Computed values

When GaInZnSe<sub>2</sub>S<sub>2</sub> in C2 is calculated with r²SCAN, the band centre from the valence band top (filled shells, Ga 4s) is -7.24 eV, the electrons per atom (filled shells, Ga 4p) is 1.7, the electrons per atom (filled shells, Se 4p) is 4.6, the band centre from the valence band top (filled shells, Se 4p) is -2.01 eV, the electrons per atom (filled shells, S 3p) is 4.8 and the band centre from the valence band top (filled shells, S 3p) is -2.38 eV.